Simulation summary

rev-vdW-DF2 gives InScPBr (P4mm) a unit cell volume (Z = 1) of 110.8 Å³ and a volume per atom of 27.71 Å³.